Formula	Space group	Case	Functional	Result
trigonal CaMg2P2O8	#147	(10-11)-oriented surface, slab thickness = 3.8 Å	HSE06	mean nearest-neighbour distance 1.673 Å; film thickness (nucleus to nucleus) 2.050 Å; shortest interatomic distance 1.517 Å
tetragonal Zr2VZn	#123	at the lattice parameters of Ti2VZn	r2SCAN	mean nearest-neighbour distance 2.698 Å; average nearest-neighbor distance at the 14-coordinate Zr site 2.887 Å
monoclinic Au2ZnSiS3Te	#8	at the lattice parameters of Au2CdSiS3Te	PBEsol	mean nearest-neighbour distance 2.312 Å; average nearest-neighbor distance at the 6-coordinate Zn site 2.708 Å
hexagonal AuCoS2	#194	(11-20)-oriented surface, slab thickness = 5.0 Å	r2SCAN	mean nearest-neighbour distance 2.194 Å; film thickness (nucleus to nucleus) 3.386 Å; shortest interatomic distance 2.134 Å
orthorhombic HfNiP	#62	(010)-oriented surface, slab thickness = 5.5 Å	r2SCAN	mean nearest-neighbour distance 2.379 Å; film thickness (nucleus to nucleus) 3.809 Å; shortest interatomic distance 2.180 Å
tetragonal CdSn3Se4	#123	(110)-oriented surface, slab thickness = 14.7 Å	r2SCAN	mean nearest-neighbour distance 2.819 Å; film thickness (nucleus to nucleus) 11.82 Å; shortest interatomic distance 2.744 Å
tetragonal BaMoO4	-	+1.5% biaxial (001) strain at constant perpendicular cell length	r2SCAN	mean nearest-neighbour distance 1.941 Å; minimum distance from Mo to its nearest neighbors 1.775 Å; maximum distance from Mo to its first-shell neighbors 1.775 Å
Ru2Al2Co	R3m	on the lattice of Ru2Rh2Co	PBEsol	mean nearest-neighbour distance 2.541 Å; average nearest-neighbor distance at the 12-coordinate Al site 2.673 Å